formula; symmetry; system; functional; remark; result
(0001) Mg2NCl surface; R-3m; -; r²SCAN; -; surface ionization potential 5.84 eV
In0.68Mg0.18Al0.14Ox glass; -; -; r²SCAN; a learned potential made the glass; total dielectric constant (electronic + ionic) 13.583
Ta4GaC2As; P-6m2; -; r²SCAN; -; "5d orbital population per Ta atom (occupied states) 3.9; band center ε_5d − EF of occupied Ta states -3.90 eV; 4s orbital population per Ga atom (occupied states) 1.2; band center ε_4s − EF of occupied Ga states -6.85 eV; 4p orbital population per Ga atom (occupied states) 2.2; band center ε_4p − EF of occupied Ga states -3.25 eV"
K3Ca(PO4)2; C2/m; -; r²SCAN; -; "average QTAIM charge of K 0.87 e; average QTAIM charge of Ca 1.65 e; average QTAIM charge of P 3.86 e; average QTAIM charge of O -1.50 e"
Fe2CoAl; Immm; -; Meep, on r2SCAN; -; "dense-line contrast of the mask 97.9 %; mask ΔBF between two pitches 5.9 nm"
Sr3In2P4; Pnnm; -; r2SCAN + SOC; The undoped crystal's own electrons and holes change the coefficient by 10 μV/K or more up to 10¹⁸ per cm³ at 900 K, and the second set's often at heavier doping and lower temperature too. Those values hang on the gap, and on giving electrons and holes the same relaxation time. r2SCAN usually makes a gap too narrow. HSE06 gives these bands a gap of 1.33 eV; "intrinsic Seebeck coefficient along the a axis at 600 K -418 μV K⁻¹; intrinsic Seebeck coefficient along the a axis at 900 K -95 μV K⁻¹; Sc (undoped, 600 K) -376 μV K⁻¹; Sc (undoped, 900 K) -335 μV K⁻¹"
Ba2Pd4InSb3; P-4m2; -; r²SCAN; -; "imaginary dielectric function ε2 (interband only) at 3 eV 7.0; imaginary dielectric function ε2 (interband only) at 5 eV 6.5"
Mg3SeS2; Immm; native sulfur interstitial; HSE; -; "(+/2+) defect level above the top of the valence band 0.05 eV; (+/2+) defect level below the bottom of the conduction band 3.17 eV; (0/+) defect level above the top of the valence band 0.48 eV; (0/+) defect level below the bottom of the conduction band 2.74 eV"
Li2Mg2(SO4)3; Pbcn; nitrogen on the oxygen site, on the 8d position, fractional coordinates 0.18, 0.17, 0.74; r2SCAN with HSE06 band edges; -; "number of unpaired electrons in the +1 charge state 2; number of unpaired electrons in the 0 charge state 1; number of unpaired electrons in the -1 charge state 0.00"
BaCuTeF; P4/nmm; neutral copper vacancy defect, copper-rich environment; r²SCAN; -; E_f -0.09 eV
PbTa2V2O11; R-3m; -; r²SCAN; -; "ΔE_hull 12 meV atom⁻¹; E_coh per atom 6.37 eV/atom; density 5.83 g/cm^3; formation energy per atom including spin-orbit coupling -2.637 eV/atom"
YSc2Sb; Cmcm; -; r2SCAN+rVV10; -; "closest Sc–Sb contact distance 2.94 angstrom; closest Y–Sb contact distance 3.15 angstrom"
Ga2SiS5; P1; -; r2SCAN+rVV10; -; E_form -0.78 eV/atom
SrCaLaBiO6; P-4n2; -; r²SCAN; -; valence-band separation Ev1 − Ev2 0.00 eV
Hf3Nb/amorphous HfO2 interface; -; -; r²SCAN; a learned potential made the glass; "work function of the separated electrode 3.587 eV; work per unit area to separate the interface without relaxation 3.816 J/m^2"
Sc2(SeO3)2(SeO4); P2_1/c; fluorine on the oxygen site, crystallographic site 4e, x/a = 0.23, y/b = 0.53, z/c = 0.48; r2SCAN with HSE06 band edges; -; "(0/+) defect level above the top of the valence band 2.70 eV; (0/+) defect level below the bottom of the conduction band 2.96 eV; (-/0) defect level above the top of the valence band 3.33 eV; (-/0) defect level below the bottom of the conduction band 2.33 eV"
(10-1) BaSrCa2Se4 surface; P2/m; terminated by BaCaSe2 over Se, from the bulk band edges; HSE; -; CBM depth below vacuum 1.96 eV
Ni5O6; C2/m; -; r2SCAN+U; -; magnetisation μ0M 0.22 T
Ag2BeSiSe4; I-4; silicon vacancy defect, Δμ at the growth limit of lowest defect ΔHf; r2SCAN with HSE06 band edges; -; "defect formation energy of the +2 charge state for EF at the valence band edge 0.86 eV; defect formation energy of the +1 charge state for EF at the valence band edge 1.40 eV; defect formation energy of the 0 charge state for EF at the valence band edge 2.11 eV; defect formation energy of the -1 charge state for EF at the valence band edge 3.25 eV; defect formation energy of the -3 charge state for EF at the valence band edge 5.61 eV; defect formation energy of the -4 charge state for EF at the valence band edge 8.07 eV"
CeUZn2Sb2O2; P4mm; -; r²SCAN; -; average volume per atom 20.6 Å³ per atom
Ca2Ni6As5; I4/mmm; -; r²SCAN; -; "imaginary dielectric function ε2 (interband only) at 3 eV 8.0; imaginary dielectric function ε2 (interband only) at 5 eV 6.8"
SrIn; Fdd2; -; HSE06 + SOC; -; "intrinsic a-axis conductivity normalised by the relaxation time τ at 300 K 24 ×10¹⁸ per Ω m s; intrinsic a-axis conductivity normalised by the relaxation time τ at 600 K 31 ×10¹⁸ per Ω m s; intrinsic a-axis conductivity normalised by the relaxation time τ at 900 K 40 ×10¹⁸ per Ω m s; undoped conductivity σ along lattice vector b divided by scattering time τ at 300 K 17 ×10¹⁸ per Ω m s; undoped conductivity σ along lattice vector b divided by scattering time τ at 600 K 24 ×10¹⁸ per Ω m s; undoped conductivity σ along lattice vector b divided by scattering time τ at 900 K 32 ×10¹⁸ per Ω m s"
CaCuP4O12; C2/c; -; r2SCAN shifted to the HSE06 gap; -; "refractive index nearly perpendicular to (100) at a wavelength of 589 nm 1.55; index of refraction for b-polarized light (589 nm) 1.60; refractive index at 4° from [001] at a wavelength of 589 nm 1.61"
CdMg2S2Se; Imm2; -; vdW-DF3-opt2; -; average volume per atom 24.7 Å³ per atom